Simulation summary

[DFT (r2SCAN)] monoclinic Cu2ZnSiSeS3 [Cm], at 300 K: upper cut-off frequency enclosing 50% of the integrated spectral thermal conductivity κ(ω) = 36 cm⁻¹, upper cut-off frequency enclosing 90% of the integrated spectral thermal conductivity κ(ω) = 65 cm⁻¹
[DFT (r2SCAN)] tetragonal ZrPtH [P4/nmm]: unscreened intraband plasma energy = 5.05 eV, minimum Drude plasma frequency over polarization directions = 4.39 eV, lowest plasmon energy = 13.35 eV, fraction of incident sunlight absorbed by an opaque specimen = 52 %, T_vis of a 10 nm film = 26 %, bandwidth of hyperbolic dispersion = 0.00 eV